Calculated properties

Crystal  Space group  Case  Method  Remark  Result
Li6MoN4  P42/nmc  holes  HSE06 + SOC  -  Seebeck coefficient at 300 K (doping 1e+18 per cm³) 593 μV/K; Seebeck coefficient at 300 K (doping 1e+19 per cm³) 396 μV/K; Seebeck coefficient at 300 K (doping 1e+20 per cm³) 210 μV/K; Seebeck coefficient at 300 K (doping 1e+21 per cm³) 96 μV/K
SnO  Pmn21  electrons  r2SCAN + SOC  -  Seebeck coefficient at 300 K (doping 1e+18 per cm³) -386 μV/K; Seebeck coefficient at 300 K (doping 1e+19 per cm³) -198 μV/K; Seebeck coefficient at 300 K (doping 1e+20 per cm³) -78 μV/K; Seebeck coefficient at 300 K (doping 1e+21 per cm³) -40 μV/K
CoInTeO6  P312  electrons  r2SCAN+U + SOC  -  Seebeck coefficient at 300 K (doping 1e+18 per cm³) -353 μV/K; Seebeck coefficient at 300 K (doping 1e+19 per cm³) -168 μV/K; Seebeck coefficient at 300 K (doping 1e+20 per cm³) -48 μV/K
rocksalt RbI  -  mobile holes (h⁺)  r2SCAN + SOC  -  Seebeck coefficient at 300 K (doping 1e+18 per cm³) 627 μV/K; Seebeck coefficient at 300 K (doping 1e+19 per cm³) 429 μV/K; Seebeck coefficient at 300 K (doping 1e+20 per cm³) 238 μV/K; Seebeck coefficient at 300 K (doping 1e+21 per cm³) 88 μV/K
CuAlTeSe  I2$_{1}$2$_{1}$2$_{1}$, no. 24  negative charge carriers (e⁻)  HSE06 + SOC  -  Seebeck coefficient at 300 K (doping 1e+18 per cm³) -282 μV/K; Seebeck coefficient at 300 K (doping 1e+19 per cm³) -114 μV/K; Seebeck coefficient at 300 K (doping 1e+20 per cm³) -32 μV/K
O3-NaRhO$_{2}$  -  negative charge carriers (e⁻)  r2SCAN + SOC  -  Seebeck coefficient at 300 K (doping 1e+18 per cm³) -645 μV/K; Seebeck coefficient at 300 K (doping 1e+19 per cm³) -447 μV/K; Seebeck coefficient at 300 K (doping 1e+20 per cm³) -254 μV/K; Seebeck coefficient at 300 K (doping 1e+21 per cm³) -95 μV/K
K$_{2}$Pb(OH)$_{6}$  R-3, no. 148  negative charge carriers (e⁻)  r2SCAN + SOC  -  Seebeck coefficient at 300 K (doping 1e+18 per cm³) -404 μV/K; Seebeck coefficient at 300 K (doping 1e+19 per cm³) -214 μV/K; Seebeck coefficient at 300 K (doping 1e+20 per cm³) -69 μV/K
trigonal Li$_{2}$ZrF$_{6}$  -  negative charge carriers (e⁻)  HSE06 + SOC  The electrons are so heavy that they may hop rather than move in bands, which the calculation assumes  Seebeck coefficient at 300 K (doping 1e+18 per cm³) -804 μV/K; Seebeck coefficient at 300 K (doping 1e+19 per cm³) -606 μV/K; Seebeck coefficient at 300 K (doping 1e+20 per cm³) -408 μV/K; Seebeck coefficient at 300 K (doping 1e+21 per cm³) -216 μV/K
ScAuGe  P6$_{3}$mc, no. 186  negative charge carriers (e⁻)  HSE06 + SOC  -  Seebeck coefficient at 300 K (doping 1e+18 per cm³) -11 μV/K; Seebeck coefficient at 300 K (doping 1e+19 per cm³) -12 μV/K; Seebeck coefficient at 300 K (doping 1e+20 per cm³) -20 μV/K; Seebeck coefficient at 300 K (doping 1e+21 per cm³) -40 μV/K
PbB$_{2}$O$_{3}$F$_{2}$  P31m, no. 157  negative charge carriers (e⁻)  r2SCAN + SOC  -  Seebeck coefficient at 300 K (doping 1e+18 per cm³) -678 μV/K; Seebeck coefficient at 300 K (doping 1e+19 per cm³) -480 μV/K; Seebeck coefficient at 300 K (doping 1e+20 per cm³) -286 μV/K; Seebeck coefficient at 300 K (doping 1e+21 per cm³) -120 μV/K
PbB$_{4}$O$_{7}$  Pmn2$_{1}$, no. 31  mobile holes (h⁺)  r2SCAN + SOC  -  Seebeck coefficient at 300 K (doping 1e+18 per cm³) 578 μV/K; Seebeck coefficient at 300 K (doping 1e+19 per cm³) 381 μV/K; Seebeck coefficient at 300 K (doping 1e+20 per cm³) 195 μV/K; Seebeck coefficient at 300 K (doping 1e+21 per cm³) 62 μV/K
ordered GeSe$_{0.25}$S$_{0.75}$  P-1, no. 2  negative charge carriers (e⁻)  r2SCAN + SOC  -  Seebeck coefficient at 300 K (doping 1e+18 per cm³) -526 μV/K; Seebeck coefficient at 300 K (doping 1e+19 per cm³) -336 μV/K; Seebeck coefficient at 300 K (doping 1e+20 per cm³) -180 μV/K; Seebeck coefficient at 300 K (doping 1e+21 per cm³) -50 μV/K